Simulation summary

Calculations on Ga₂O₉Se₃ in #176 with HSE yield a computed direct band gap of 5.70 eV and a computed band gap in the presence of spin-orbit coupling of 5.66 eV.

With r²SCAN, we obtain for AmLiO₃Rb in #63 a mean net atomic charge of Rb from Bader analysis of 0.84 e, a mean net atomic charge of Li from Bader analysis of 0.87 e, a mean net atomic charge of Am from Bader analysis of 2.20 e and a mean net atomic charge of O from Bader analysis of -1.30 e.